Computed values

We ran r2SCAN meta-GGA on TiRu3 (Pm-3m) and found that its average energy of a set of vacancies is 2.23 eV.

When Pd3CaGe (P4mm) is calculated with r2SCAN meta-GGA, the shear modulus is 38.1 GPa, the Young's modulus is 102 GPa, the ν is 0.34, the D_calc is 7.74 g/cm3, the incompressibility K is 105 GPa and the universal anisotropy is 0.20.